Task: estimate the DFT (PBEsol) result for MgCdZnS3 [P3m1, No. 156].
Answer: elastic Debye temperature θD 282.1 K

Q: What does SCAN give for TiSi3C4 [P3m1, No. 156] (remark: doubtful: it includes the strain energy of another functional's geometry)?
A: The formation energy is -0.26 eV atom⁻¹.

Q: What does AM05 give for NbTiMo2 [Cmmm, No. 65]?
A: The N(E) within ~0.2 eV of EF is 1.050 states/eV per atom and the average vF is 4.079 10⁵ m/s.

Q: What does r²SCAN+rVV10 give for HfMoO4(TeO3) [P3]?
A: The calculated Eg is 4.25 eV.

Task: estimate the PBE0@PBE result for MgCaO2 [R-3m, No. 166].
Answer: calculated minimum direct band gap 6.872 eV

Task: estimate the hybrid DFT (HSE06) result for RbBeSb [C2/m].
Answer: calculated Eg 1.37 eV

Q: What does DFT (LDA) give for a nanosheet of Ga2TeSe [R3m, No. 160] (3-layer-thick film)?
A: The energy of cleavage is 0.18 J/m2.

Task: estimate the DFT (PBEsol) result for Ni3InAs [P-6m2, No. 187].
Answer: direction-averaged CLTE (PBEsol, full QHA, T = 300 K) 15.9 ×10⁻⁶ K⁻¹ and proportion of the expansion from γ > 0 modes offset by γ < 0 modes at room temperature in PBEsol 0.0 %

Task: estimate the PBEsol on HSE06 bands + spin-orbit coupling result for 2H-SnS2 [P-3m1] (+1% biaxial strain in the (0001) plane).
Answer: orientation-averaged electron mobility at room temperature 73.89 cm²/Vs, 300 K electron mobility averaged within the strain plane 77.14 cm²/Vs, electron drift mobility at room temperature, perpendicular to the strain plane 67.38 cm²/Vs, hole mobility at room temperature averaged over x, y and z 22.06 cm²/Vs, average μh in the strain plane at room temperature 6.413 cm²/Vs and hole drift mobility perpendicular to the plane of strain (T = 300 K) 53.34 cm²/Vs
Experiment gives SnS2 (P-3m1) an electron mobility of 46 cm²/(V s) (single crystal, 298 K, n-type, vapor transport, annealed 500 C in sulfur).

Task: estimate the DFT (r2SCAN) result for BaSrMg2S4 [Cm, No. 8].
Answer: high-frequency dielectric constant ε∞ 4.38

Task: estimate the DFT (r2SCAN) result for CsNa3Th2F12 [R3, No. 146].
Answer: density 5.04 g/cm³ and cohesive energy (E_coh) 5.28 eV atom⁻¹

Task: estimate the DFT (r2SCAN) result for Zr3Si3N8 [Imm2].
Answer: calculated minimum direct band gap 1.644 eV